Computed values

r²SCAN+rVV10 gives Mg8Hg7TcSe8S8 [R3m] a volume of the conventional unit cell (hexagonal axes) of 2451 Å³ and a number of formula units Z of 3.

r²SCAN+SOC predicts that scandium zirconium nitride (Sc4ZrN5) [I4/m] has a volume of the unit cell (Z = 2) of 229.8 Å³ and a volume per atom of 11.49 Å³.

MACE-MPA-0 (machine-learned potential) predicts that ordered Ti0.5Zr0.5O2 [R-3m] has a volume of the conventional unit cell (hexagonal axes) of 187.8 Å³ and a number of atoms in the cell of 18.

PET-OMat-S (machine-learned potential) gives ZnTe [F-43m] a unit cell volume of 236.3 Å³ and a number of atoms in the cell of 8.

PET-MAD-S 1.6 (machine-learned potential) predicts that AlWCN [P3m1] has a cell volume V (4 atoms) of 46.90 Å³.

PET-OMat-S (machine-learned potential) gives CaSO4 [F-43m] a volume of the unit cell of 619.5 Å³ and a number of atoms in the cell of 24.

r2SCAN meta-GGA predicts that intermetallic Sc6InAl5 [Immm] has a unit cell volume of 472.3 Å³ and a number of formula units Z of 2.

DFT (PBEsol) gives Pt2Ti2SiGe [P4mm] a conventional cell volume of 92.03 Å³ and a number of formula units Z of 1.

WC gives intermetallic LiPdGa2 [Fm-3m] a unit cell volume of 229.6 Å³ and a number of atoms in the cell of 16.

PBE+D3(BJ) predicts that Sb2GaP2As [Cm] has a volume of the conventional unit cell (24 atoms) of 640.8 Å³ and a volume per atom of 26.70 Å³.

PET-OMAD-S (machine-learned potential) predicts that intermetallic WPd7Pt [Imm2] has a unit cell volume of 262.3 Å³ and a number of atoms in the cell of 18.

DFT (PBEsol) predicts that Li3SbTe4 [I-42m] has a conventional cell volume (16 atoms) of 498.7 Å³.

DFT (PBE) predicts that intermetallic CoNiSn2 [Pnnm] has a volume of the unit cell of 139.1 Å³ and a number of atoms in the cell of 8.

r2SCAN meta-GGA gives Ce4B2Cl5 [Immm] a unit cell volume (22 atoms) of 562.5 Å³ and a volume per atom of 25.57 Å³.

r2SCAN meta-GGA predicts that ordered Mg0.75Zn0.25 [P63/mmc] has a volume of the conventional unit cell of 156.7 Å³ and a number of atoms in the cell of 8.

DFT (PBE) gives iron chromium vanadium oxide (FeCrVO7) [Pm] a conventional cell volume (Z = 2) of 589.2 Å³.

r2SCAN meta-GGA predicts that RhPt2Ga8 [C2/m] has a volume of the unit cell of 359.9 Å³ and a number of formula units Z of 2.

DFT (PBE) predicts that intermetallic FeNi [Pm-3m] has a conventional cell volume of 23.18 Å³ and a number of formula units Z of 1.

DFT (PBE) gives Mg3PAs [Cmme] a cell volume of 457.3 Å³, a number of atoms in the cell of 20 and a volume per atom of 22.87 Å³.

r2SCAN meta-GGA gives ZrSiSb [P4/nmm] a unit-cell volume of 122.4 Å³, a number of atoms in the cell of 6 and a volume per atom of 20.40 Å³.

r2SCAN meta-GGA predicts that L12 Fe3Ni (remark: doubtful) has a conventional cell volume (Z = 1) of 46.53 Å³ and a volume per atom of 11.63 Å³.

r2SCAN meta-GGA gives europium nickel antimonide (EuNi4Sb2) [P42/mnm] a volume of the conventional unit cell of 233.4 Å³ and a number of formula units Z of 2.

r²SCANh gives zincblende CdS [F-43m] a cell volume of 202.3 Å³ and a number of atoms in the cell of 8.

DFT (PBEsol) predicts that intermetallic CaZrIr2Al [I-4m2] has a unit cell volume (10 atoms) of 198.3 Å³.

r²SCAN+U gives Fe2P2O7 [P21/c] a unit cell volume (44 atoms) of 497.6 Å³.

MS2 gives willemite (Zn2SiO4) a cell volume (hexagonal axes, Z = 18) of 1561 Å³.

DFT-LDA predicts that mercury tin lead phosphide (Hg2SnPbP4) [I-4] has a unit-cell volume (Z = 2) of 404.5 Å³.

LAK gives PbFe12O19 [P63/mmc] a unit cell volume of 707.8 Å³, a number of formula units Z of 2 and a volume per atom of 11.06 Å³.

r²SCAN+U predicts that CoTi(PO4)2 [P-1] has a unit cell volume (Z = 2) of 279.1 Å³.

r²SCAN+U gives nickel iron tantalum oxide (Ni2FeTaO6) [R3] a volume of the unit cell (hexagonal axes) of 314.1 Å³, a number of formula units Z of 3 and a volume per atom of 10.47 Å³.

HSE06 hybrid DFT predicts that Mg3ZnS4 [P-43m] has a volume of the conventional unit cell of 176.0 Å³ and a number of atoms in the cell of 8.

DFT (PBEsol) predicts that intermetallic Sc2MnPt9 [I4/mmm] (remark: not the ground state) has a conventional cell volume (48 atoms) of 727.2 Å³.